DFT results

[r²SCAN] RbKYNbO5 (space group P4/nmm): total magnetic moment = 0.00 μB/formula unit
[r2SCAN+U] Ag2MgMnO4 (space group P2/m): total magnetic moment per formula unit = 0.00 μB
[r²SCAN] NaMgMn2GeAs (space group P4mm): magnetic moment = 0.00 μB per formula unit
[N12] MoZnF6 (space group R-3): total magnetic moment per formula unit = 2.0 μB